DFT results

K₂CN₂ (C2/m) by r2SCAN => first moment of the normalized potassium partial phonon density of states 127 cm⁻¹, first moment of the normalized carbon partial phonon density of states 844 cm⁻¹, first moment of the normalized nitrogen partial phonon density of states 498 cm⁻¹
BaGeP₂ (I4̄2d), at 300 K by r²SCAN+rVV10 => median heat-carrier MFP 23 nm, thermal-conductivity-weighted median phonon group velocity 2.3 km s⁻¹, median relaxation time of heat-carrying phonons 10 ps
Ba₃SrTi₄O₁₂ (I4mm) by derived from HSE06, and from the study of self-trapping (r²SCAN, with the carrier's self-interaction removed), with any spin-orbit correction => calculated band gap (including any spin-orbit correction) minus the self-trapped electron level depth 2.79 eV
LaYPd₅Si₂ (P4/mmm) by r2SCAN => CIELAB lightness L* 83, redness (a*) -4, yellowness (b*) 9, chroma C* 10